Simulation summary

1. 2H-tungsten telluride, O replacing Te, in the growth that favours it most: r²SCAN+rVV10 with HSE06 band edges formation energy with Fermi level at valence band top (charge 0) 1.25 eV